Q: What does TM give for NiAl (#166)?
A: The electronic density of states near the Fermi level (within about 0.2 eV) is 0.411 states/eV per atom and the mean Fermi velocity ⟨v_F⟩ is 6.138 10⁵ m/s.

Task: estimate the r²SCAN result for HfSc (#187).
Answer: density of states at the Fermi energy including spin-orbit interaction 1.18 per eV per atom and E_coh (SOC) 4.99 eV/atom